First-principles data

H(i)-N(O) in alpha-aluminum oxide was studied in PBE0 (remark: N_O–H_i(+4) may not be converged; the host may rearrange around N_O–H_i(+4)), where its metastable (4+/3+) transition level above the valence band equals 1.01 eV.